DFT results

CsInSb<sub>4</sub> in Pnma (temperature: 600, bands: hse06, carriers: electrons, doping: 19) was studied in AMSET without the carriers' screening of phonons (r²SCAN's bands fitted to HSE06's, with spin-orbit coupling), where its rate at which polar phonons scatter electrons in the pure crystal at 600 K equals 55.2 per ps and its Seebeck coefficient with 10¹⁹ electrons per cm³ at 600 K by AMSET equals -260 μV/K.